DFT results

| Compound | Symmetry | Theory | Result |
|---|---|---|---|
| Ag2Na3Sn4 | C2/m, #12 | DFT-r2SCAN | interband ε2 (0.5 eV) 12; interband ε2 (0.75 eV) 15; interband ε2 (1 eV) 11; interband ε2 (1.25 eV) 10; interband ε2 (1.5 eV) 12; interband ε2 (2 eV) 24 |
| RhTaTi2 | P4/mmm, #123 | DFT-r2SCAN | interband ε2 (0.5 eV) 72; interband ε2 (0.75 eV) 58; interband ε2 (1 eV) 48; interband ε2 (1.25 eV) 41; interband ε2 (1.5 eV) 31; interband ε2 (2 eV) 21 |
| AlHfPdZn | F-43m, #216 | DFT-r2SCAN | interband ε2 (0.5 eV) 0.03; interband ε2 (0.75 eV) 1.0; interband ε2 (1 eV) 15; interband ε2 (1.25 eV) 20; interband ε2 (1.5 eV) 31; interband ε2 (2 eV) 14 |
| CoRh3 | P-6m2, #187 | DFT-r2SCAN | interband ε2 (3 eV) 17; interband ε2 (5 eV) 5.1 |